B2 AgSc in #221 by PBEsol → mean linear thermal expansion coefficient at 300 K 13.88 10⁻⁶/K, mean Grüneisen parameter at 300 K 1.806, heat capacity at constant pressure at 300 K 50.48 J/(mol K), entropy at 298.15 K 83.22 J/(mol K)
Ba2GeIn2 in #12 by r2SCAN → energy above hull 80 meV/atom, cohesive energy 3.15 eV/atom, states at Fermi level 0.42 per eV per atom, unenhanced Sommerfeld coefficient 4.95 mJ/(mol K²), density 5.42 g/cm³
As2HfRa in #166 by r²SCAN+rVV10 → energy above hull 24 meV/atom, cohesive energy 4.79 eV/atom, states at Fermi level 0.13 per eV per atom, unenhanced Sommerfeld coefficient 1.28 mJ/(mol K²), density 8.40 g/cm³, formation energy with spin-orbit coupling -1.172 eV/atom
FeSb in Pmma by r²SCAN+rVV10 → energy above hull 95 meV/atom, cohesive energy 3.76 eV/atom, states at Fermi level 0.47 per eV per atom, unenhanced Sommerfeld coefficient 2.22 mJ/(mol K²), density 7.51 g/cm³, formation energy with spin-orbit coupling 0.098 eV/atom [lab value: FeSb (P63/mmc): formation enthalpy = -0.052 eV/atom; FeSb (hexagonal, P63/mmc): density = 8.05 g/cm³ (X-ray diffraction)]